Calculated properties

Compound	Space group	Functional	Remark	Total spin moment [μB/formula unit]
LiSc6RhBr12	R-3, no. 148	r²SCAN+rVV10	-	0.00
MnTe2	P-3m1	r²SCAN	-	3.1
HgCr2O4	Fd-3m	GGA-PBE	-	0.00
Ta2Zn3Al	R-3m	r²SCAN	-	0.00
LaAgSb2	Imm2	r²SCAN+rVV10	-	0.00
pyrochlore Yb2Ti2O7	-	r²SCAN+D3	-	2.00
TaVO4	Pmc2_1, no. 26	PBEsol+SOC	another spin order may be lower	2.00
CdCoFeF6	P42nm	r²SCAN+U	-	1.00
Pu2Si3	Cmcm, no. 63	r²SCAN	-	0.00
BaCuGa	I41md	r²SCAN	-	0.00
ThSi2	I41/amd	r²SCAN	-	0.00
Bi2AlFeO6	R3	WC	not the ground state	5.0
LiTiFePt	F-43m, no. 216	r²SCAN+rVV10	doubtful; another spin order may be lower	1.19
Ta2VRh	Fm-3m, no. 225	r²SCAN	-	0.00
AsTe	C2/m, no. 12	r²SCAN	-	0.00
Li2Ge2O5	C2/m, no. 12	r²SCAN	-	0.00
K2YNpO6	Fm-3m, no. 225	r²SCAN	-	0.00
Mn3Co	Fm-3m	GGA-PBEsol	doubtful; another spin order may be lower	5.62
ThBeGe	P-6m2	r²SCAN	-	0.00
K5Ba3Bi4Hf4O24	P-42m, no. 111	r²SCAN	-	0.00
NaCr4F13	I-4, no. 82	r²SCAN	-	0.00
Ca3FeRuO8	R3m, no. 160	r²SCAN	another spin order may be lower	5.82
Sr2CoF6	Cmce, no. 64	r²SCAN	another spin order may be lower	3.00
CaPt5As	R-3, no. 148	r²SCAN	-	0.00